monoclinic Cr2EuO8Rb (C2/m) | r²SCAN | hole mass (along a) 4.8 m_e | hole mass (along b) 16 m_e
trigonal CdCl6Zr (P-31m) | r2SCAN+rVV10 | hole mass (in the ab plane) 2.5 m_e | hole mass (along c) 5.3 m_e
HoErNCl3 (C2/m) | r2SCAN+rVV10 | hole mass (along b) 0.80 m_e
orthorhombic Ca2FeN2 (Pnma) | r²SCAN | hole mass (along a) 0.58 m_e | hole mass (along c) 4.3 m_e